Simulation summary

Q: What does LAK give for Ru<sub>3</sub>PdAl<sub>4</sub> (Im-3m) (remark: doubtful: it includes the strain energy of another functional's geometry)?
A: The enthalpy of mixing ΔH<sub>mix</sub> from the Pm-3m end members PdAl and RuAl is -63.82 meV per atom.